Simulation summary

[r2SCAN+rVV10] CrPSeS3 in C2/m: 11 component of the elastic stiffness tensor in Voigt notation = 119 GPa, 12 component of the elastic stiffness tensor in Voigt notation = 34.3 GPa, 13 component of the elastic stiffness tensor in Voigt notation = 10.1 GPa, 22 component of the elastic stiffness tensor in Voigt notation = 78.1 GPa, 23 component of the elastic stiffness tensor in Voigt notation = 10.8 GPa, 33 component of the elastic stiffness tensor in Voigt notation = 32.9 GPa
[r2SCAN with HSE06 band edges] orthorhombic ZnSiAsP in I212121, orthorhombic, V_P, at the chemical potential limit most favorable to the defect: E_form (EF at midgap) = 2.46 eV
[r2SCAN+SOC] tetragonal VBO4 in I-4, tetragonal, p-type transport: Seebeck coefficient S at T = 300 K and doping concentration 1e+18 cm⁻³ = 766 uV/K, Seebeck coefficient S at T = 300 K and doping concentration 1e+19 cm⁻³ = 568 uV/K, Seebeck coefficient S at T = 300 K and doping concentration 1e+20 cm⁻³ = 372 uV/K, Seebeck coefficient S at T = 300 K and doping concentration 1e+21 cm⁻³ = 191 uV/K
[PBEsol] orthorhombic Sr3VN3 in Cmcm, orthorhombic: V/N = 18.3 Å3/atom